First-principles data

Compound	Space group	Method	Result
Lu1 Ni5	#191	DFT-r2SCAN	ρλ figure of merit along the worst transport axis 11.3 ×10⁻¹⁶ Ω m²; transport spin polarisation 9 %
YZr2Co3	P4/mmm	DFT-r2SCAN	ρλ figure of merit along the worst transport axis 29.2 ×10⁻¹⁶ Ω m²; transport spin polarisation 36 %
Hf6ZnAl2	P-62m	DFT-r2SCAN	ρλ figure of merit along the worst transport axis 57.1 ×10⁻¹⁶ Ω m²
S1 Se1 V1	#166	r²SCAN+rVV10	ρλ figure of merit along the worst transport axis 646 ×10⁻¹⁶ Ω m²; transport spin polarisation -42 %
SrRh4Ge6	I-42m	DFT-r2SCAN	ρλ figure of merit along the worst transport axis 142 ×10⁻¹⁶ Ω m²
CePt	Cmcm	DFT-r2SCAN	ρλ figure of merit along the worst transport axis 12.9 ×10⁻¹⁶ Ω m²; transport spin polarisation -33 %
Sr2PdAu3Sn4	P-4m2	DFT-r2SCAN	ρλ figure of merit along the worst transport axis 25.8 ×10⁻¹⁶ Ω m²
Y2ScIr2	C2/m	DFT-r2SCAN	ρλ figure of merit along the worst transport axis 51.8 ×10⁻¹⁶ Ω m²
Al4 Ni1 Tm1	#63	DFT-r2SCAN	ρλ figure of merit along the worst transport axis 35.5 ×10⁻¹⁶ Ω m²
AlB2-type zirconium boride	#191	DFT-r2SCAN	ρλ figure of merit along the worst transport axis 24.2 ×10⁻¹⁶ Ω m²
Ag7 S2 Se2	#8	DFT-r2SCAN	ρλ figure of merit along the worst transport axis 91.1 ×10⁻¹⁶ Ω m²
Ag4 Ba2 Ga3 Mg1	#115	DFT-r2SCAN	ρλ figure of merit along the worst transport axis 24.5 ×10⁻¹⁶ Ω m²